Computed values

According to r²SCAN, Sr<sub>3</sub>NiFe<sub>2</sub>O<sub>9</sub> (P-3m1) has an average spin moment per Fe atom including induced moments of 4.05 Bohr magnetons.

At the r2SCAN+U level, FeLi2O4Sn (C2/c, No. 15) shows an average spin moment per Fe atom including induced moments of 4 Bohr magnetons.

According to r2SCAN+U, Ni<sub>2</sub>PtF<sub>8</sub> (C2/m) has an average spin moment per Ni atom including induced moments of 2 Bohr magnetons.